Calculated properties

Hf₂CH (P3m1, no. 156), face: (0 0 1) by a learned potential, on slabs that it relaxed and DFT didn't → average surface energy of the equilibrium crystal shape from slabs relaxed with a machine-learned potential rather than DFT 1.96 J m-2, relative area of the predominant {hkl} family on the equilibrium crystal shape (ECS), from MLIP-optimized slabs without DFT reoptimization 72 %, equilibrium morphology flatness from MLFF-optimised slabs without DFT re-optimisation 1.32, elongation of the equilibrium crystal shape from slabs relaxed with a machine-learned potential rather than DFT 1, sphericity Ψ of the Wulff construction from slabs optimized with a machine-learned interatomic potential and not with DFT 0.84, A({001})/A_total in the Wulff construction (slabs relaxed by MLIP only, not DFT) 26 %
TiSiS (P4/nmm, no. 129), face: (0 0 1) by a learned potential, on slabs that it relaxed and DFT didn't → average surface energy of the equilibrium crystal shape from slabs relaxed with a machine-learned potential rather than DFT 1.07 J m-2, relative area of the predominant {hkl} family on the equilibrium crystal shape (ECS), from MLIP-optimized slabs without DFT reoptimization 47 %, equilibrium morphology flatness from MLFF-optimised slabs without DFT re-optimisation 2.12, elongation of the equilibrium crystal shape from slabs relaxed with a machine-learned potential rather than DFT 1, sphericity Ψ of the Wulff construction from slabs optimized with a machine-learned interatomic potential and not with DFT 0.83, A({001})/A_total in the Wulff construction (slabs relaxed by MLIP only, not DFT) 47 %